β-Zr₂N₂S; derived from AMSET without the carriers' screening of phonons (r²SCAN's bands fitted to HSE06's, with spin-orbit coupling), and from the phonons' Boltzmann equation (r²SCAN); dimensionless figure of merit at 600 K, optimized over hole concentration, with the phonon thermal conductivity scaled from 300 K 0.0247